r²SCAN run on intermetallic V6CuNi [Pm-3] (remark: doubtful) finished: electron-phonon coupling constant λ = 1.810, electrons' mean free path at 300 K = 0.786 nm